Q: What does r²SCAN give for Sc₄SiSe₃ [I4/mmm]?
A: The resistivity × MFP, worst axis is 27.2 ×10⁻¹⁶ Ω m².

Q: What does r²SCAN give for V₂NiB₂ [P4/mbm]?
A: The resistivity × MFP, worst axis is 14.4 ×10⁻¹⁶ Ω m².

Q: What does r²SCAN give for Ti2MoZn [P4/mmm]?
A: The resistivity × MFP, worst axis is 12.2 ×10⁻¹⁶ Ω m².

Q: What does r²SCAN give for Zr₅Mn₄Ga [Pmmm]?
A: The resistivity × MFP, worst axis is 47.0 ×10⁻¹⁶ Ω m².

Task: estimate the r²SCAN result for TlCu6S4 [I4/mmm].
Answer: resistivity × MFP, worst axis 142 ×10⁻¹⁶ Ω m²

Task: estimate the r²SCAN result for Mg₄AgGa [C2/m].
Answer: resistivity × MFP, worst axis 11.6 ×10⁻¹⁶ Ω m²

Q: What does r²SCAN give for Ta₃W [Cmcm]?
A: The resistivity × MFP, worst axis is 8.39 ×10⁻¹⁶ Ω m².

Task: estimate the r²SCAN result for YRuZn₂ [Pnma].
Answer: resistivity × MFP, worst axis 33.7 ×10⁻¹⁶ Ω m²

Q: What does r²SCAN give for HfTiMn2 [P4/mmm]?
A: The resistivity × MFP, worst axis is 8.37 ×10⁻¹⁶ Ω m² and the degree of spin polarization of the current is 25 %.

Task: estimate the r²SCAN result for Pt₂AuIn₂ [Immm].
Answer: resistivity × MFP, worst axis 13.2 ×10⁻¹⁶ Ω m²

Q: What does r²SCAN give for YNi₂Ge₃ [I4/mmm]?
A: The resistivity × MFP, worst axis is 20.8 ×10⁻¹⁶ Ω m².

Task: estimate the r²SCAN result for La6Ru2RhAu [R3].
Answer: resistivity × MFP, worst axis 37.8 ×10⁻¹⁶ Ω m²

Task: estimate the r²SCAN result for Zr12RhIn3 [P4/mmm].
Answer: resistivity × MFP, worst axis 32.4 ×10⁻¹⁶ Ω m²

Q: What does r²SCAN give for Ni₂Bi₃ [R3̄c]?
A: The resistivity × MFP, worst axis is 16.2 ×10⁻¹⁶ Ω m².

Task: estimate the r2SCAN+rVV10 result for KCuMnTe3 [P21/m].
Answer: resistivity × MFP, worst axis 174 ×10⁻¹⁶ Ω m² and degree of spin polarization of the current 47 %

Q: What does r²SCAN give for Y₂Zn₆In [P3̄m1]?
A: The resistivity × MFP, worst axis is 13.4 ×10⁻¹⁶ Ω m².

Task: estimate the r²SCAN result for AgAuNb₂Se₄ [P3̄m1].
Answer: resistivity × MFP, worst axis 157 ×10⁻¹⁶ Ω m²

Q: What does r²SCAN give for HfAu5 [C2/m]?
A: The resistivity × MFP, worst axis is 16.5 ×10⁻¹⁶ Ω m².

Task: estimate the r²SCAN result for Sc4Pt3Au [R-3m].
Answer: resistivity × MFP, worst axis 11.7 ×10⁻¹⁶ Ω m²

Q: What does r²SCAN give for CoNi₁₅Zn₄ [P4/mmm]?
A: The resistivity × MFP, worst axis is 15.7 ×10⁻¹⁶ Ω m² and the degree of spin polarization of the current is 52 %.

Q: What does r²SCAN give for RuPt₂ [Immm]?
A: The resistivity × MFP, worst axis is 6.18 ×10⁻¹⁶ Ω m² and the degree of spin polarization of the current is 27 %.

Q: What does r²SCAN give for Ir₂TaSi [Cmcm]?
A: The resistivity × MFP, worst axis is 24.8 ×10⁻¹⁶ Ω m².

Q: What does r²SCAN give for PrNi₉Si₂ [I4₁/amd]?
A: The resistivity × MFP, worst axis is 25.3 ×10⁻¹⁶ Ω m².

Q: What does r²SCAN give for Pd2AgB [R3m]?
A: The resistivity × MFP, worst axis is 15.6 ×10⁻¹⁶ Ω m².

Task: estimate the r2SCAN+rVV10 result for Tl12PoS5 [C2/m].
Answer: resistivity × MFP, worst axis 334 ×10⁻¹⁶ Ω m²

Task: estimate the r²SCAN result for Pd₂AgGa₈ [C2/m].
Answer: resistivity × MFP, worst axis 20.8 ×10⁻¹⁶ Ω m²

Task: estimate the r²SCAN result for HoCoC [P4₂/mmc].
Answer: resistivity × MFP, worst axis 97.9 ×10⁻¹⁶ Ω m²

Q: What does r²SCAN give for WCr₂Ni₉ [P4/mmm]?
A: The resistivity × MFP, worst axis is 26.0 ×10⁻¹⁶ Ω m² and the degree of spin polarization of the current is 37 %.

Task: estimate the r²SCAN result for Ti₆ZnSe₂ [P6̄2m].
Answer: resistivity × MFP, worst axis 40.2 ×10⁻¹⁶ Ω m²

Q: What does r²SCAN give for Zr₂Cu₂P₃ [C2/m]?
A: The resistivity × MFP, worst axis is 36.9 ×10⁻¹⁶ Ω m².

Q: What does r²SCAN give for LaZnIn₅ [P4/mmm]?
A: The resistivity × MFP, worst axis is 16.0 ×10⁻¹⁶ Ω m².

Task: estimate the r²SCAN result for V₂FeRh₃ [Cmmm].
Answer: resistivity × MFP, worst axis 11.9 ×10⁻¹⁶ Ω m² and degree of spin polarization of the current -18 %